We ran strained cells' levels (r2SCAN, without spin-orbit coupling) on K2Mg2Si2O7 (space group P-31m) and found that its conduction-band deformation potential is 6.4 eV.